Calculations on O4ScW (Cmmm, #65) with PET-OMat-S (machine-learned potential) (remark: doubtful: it relaxed to a cell whose proportions differ from the given one's by over 8%) yield a unit cell volume (12 atoms) of 146.2 Å³.

With DFT (r2SCAN), we obtain for Co3ScSi2 (P6/mmm, #191) a conventional cell volume of 75.42 Å³ and a number of formula units Z of 1.

Calculations on Ag4MgY5 (P4/mmm, #123) with DFT (r2SCAN) yield a volume of the unit cell (Z = 1) of 245.7 Å³.

Calculations on zinc-blende GaAs (F-43m) with DFT (PBE) yield a conventional cell volume (8 atoms) of 190.1 Å³.